With rev-vdW-DF2, we obtain for half-Heusler TaIrSn a unit cell volume (Z = 4) of 242.1 Å³.

Calculations on Ni3ZnAl2 (P4/mmm, tetragonal) with HISS yield a unit cell volume (Z = 1) of 69.76 Å³ and a volume per atom of 11.63 Å³.

Calculations on Ti4CN3 (C2/m, monoclinic) with DFT (LDA) yield a unit cell volume (Z = 2) of 148.6 Å³.

With PET-OMat-S (machine-learned potential), we obtain for LaFeIrSi2 (I-4m2, tetragonal) a unit cell volume of 171.4 Å³ and a number of atoms in the cell of 10.

With PBE+D3(BJ), we obtain for MoReSSe3 (P3m1, trigonal) a unit cell volume (6 atoms) of 112.9 Å³.

Calculations on rock-salt CdTe with DFT (LDA) yield a unit cell volume (Z = 4) of 207.0 Å³.

With DFT (r2SCAN), we obtain for V3BN (Pnma, orthorhombic) a unit cell volume (Z = 4) of 194.0 Å³.

Calculations on YScNb2O8 (P2, monoclinic) with DFT (r2SCAN) yield a unit cell volume of 144.4 Å³ and a number of atoms in the cell of 12.

With r2SCAN+rVV10, we obtain for LuN (Fm-3m) a unit cell volume (Z = 4) of 105.4 Å³ and a volume per atom of 13.17 Å³.

Calculations on BeHg5Se4Te2 (P3m1, trigonal) with PET-OMAD-S (machine-learned potential) yield a unit cell volume (12 atoms) of 344.0 Å³ and a volume per atom of 28.66 Å³.

With PET-MAD-S 1.6 (machine-learned potential), we obtain for Na2CdSnCl6 (R3, rhombohedral) a unit cell volume (hexagonal axes) of 787.5 Å³ and a number of atoms in the cell of 30.

With PET-MAD-S 1.6 (machine-learned potential), we obtain for HfZr5N6 (C2/m) a unit cell volume of 289.9 Å³ and a number of formula units Z of 2.

Calculations on HfTiSi4 (F222) with MACE-MPA-0 (machine-learned potential) yield a unit cell volume of 363.7 Å³, a number of formula units Z of 4 and a volume per atom of 15.15 Å³.

Calculations on K5AgS3 (P-62m, hexagonal) with r2SCAN+rVV10 yield a unit cell volume (Z = 1) of 285.2 Å³ and a volume per atom of 31.69 Å³.

Calculations on PtPd5 (P-6m2, hexagonal) with PET-OMat-S (machine-learned potential) yield a unit cell volume of 92.41 Å³ and a number of formula units Z of 1.

Calculations on Nb3Ru6Ti2Al (Immm, orthorhombic) with DFT (r2SCAN) yield a unit cell volume (Z = 2) of 358.0 Å³ and a volume per atom of 14.92 Å³.

With DFT-PBE, we obtain for LaBiAl2O6 (I-42m) a unit cell volume (Z = 2) of 221.7 Å³ and a volume per atom of 11.08 Å³.

With PET-MAD-S 1.6 (machine-learned potential), we obtain for CsKZn2SbP (C2/m, monoclinic) a unit cell volume of 712.1 Å³ and a number of formula units Z of 4.

With DFT (r2SCAN), we obtain for RuGe4 (I4/mcm) a unit cell volume of 357.6 Å³ and a number of formula units Z of 4.

With DFT (r2SCAN), we obtain for ScZnAlO4 (R3m, rhombohedral) a unit cell volume (hexagonal axes) of 226.4 Å³ and a number of atoms in the cell of 21.

With PET-OMAD-S+D3(BJ) (machine-learned potential), we obtain for ordered GaTe0.5Se0.5 (Pm, monoclinic) a unit cell volume (8 atoms) of 203.4 Å³.

With PBE0, we obtain for Zr2Tc2C3 (C2/m) a unit cell volume of 175.3 Å³ and a number of formula units Z of 2.

With DFT-PBEsol, we obtain for GeSiC (Cm, monoclinic) a unit cell volume (12 atoms) of 168.6 Å³.

With DFT (r2SCAN), we obtain for Ag2HfGeO5 (Pnma, orthorhombic) a unit cell volume (Z = 4) of 439.9 Å³.